First-principles data

Within LDA, a Mg1 Pb2 S5 Sn2(11-20) slab (space group No. 160) (6.0 Å film) (remark: doubtful: it includes the strain energy of another functional's geometry) is found to have a γ_surf of 0.71 J/m².

Within PET-OMat-S (machine-learned potential), a Ge1 Ni1 Sc1(010) slab (space group No. 62) (6.1 Å film) is found to have a γ_surf of 1.62 J/m².

Within r2SCAN, a La1 Rh5 Si2(121) slab (space group No. 71) is found to have a γ_surf of 1.72 J/m².

an alpha-CF4(111) slab was studied in r2SCAN+rVV10, where its γ_surf equals 0.10 J/m².

Within r2SCAN, the (10-10) surface of MgPt2Al2 (space group P-3m1) is found to have a γ_surf of 1.31 J/m².

Within MACE-MPA-0 (machine-learned potential), a Ge4 Ir2 Ni1(110) slab (space group No. 12) (10.1 Å film) is found to have a γ_surf of 1.19 J/m².

Within r2SCAN+rVV10, a Cu1 Ga1 S1 Te1(010) slab (space group No. 9) is found to have a γ_surf of 0.53 J/m².

Within r2SCAN, the (101) surface of Hf3TiSb2 (space group Immm) (ending in half a plane of Hf over Sb) is found to have a γ_surf of 1.67 J/m².

Within r2SCAN, an Er1 Pt2 Si2(101) slab (space group No. 139) (terminated by a half layer of Er, with Pt beneath) is found to have a γ_surf of 1.39 J/m².

Within r2SCAN+rVV10, the (010) surface of Ta3Ir4Al2Sb3 (space group Fmm2) (remark: may be polar) is found to have a γ_surf of 2.24 J/m².

The (010) surface of RbH2PO3 (space group P21/c) (ending in H (out of H2O) over Rb (out of RbO), half a plane of P2O2, O (out of RbO), 2 H, O, HO (out of H2O) and O) was studied in r2SCAN, where its γ_surf equals 0.19 J/m².

Within r2SCAN, an Au3 Os5 Ta24(100) slab (space group No. 21) is found to have a γ_surf of 2.98 J/m².

a Cu1 Rh1 Ti6(100) slab (space group No. 139) (4.3 Å film) was studied in LDA (remark: doubtful: it includes the strain energy of another functional's geometry), where its γ_surf equals 2.19 J/m².

Within r2SCAN, a Ba7 Mo4 N16 Sr5(012) slab (space group No. 4) is found to have a γ_surf of 0.67 J/m².

Within r2SCAN, the (010) surface of BaSnS2 (space group P21/c) is found to have a γ_surf of 0.25 J/m².

a Rb1 Sb2 Zn2(001) slab (space group No. 139) was studied in r2SCAN, where its γ_surf equals 0.27 J/m².